Calculations on GaSe in P-6m2 (carriers: electrons) with PBEsol, with HSE06's band energies yield an acoustic phonon contribution to electron resistivity (to the nearest 5%) of 15 % and an n-type density-of-states effective mass from HSE06 bands of 0.23 mₑ.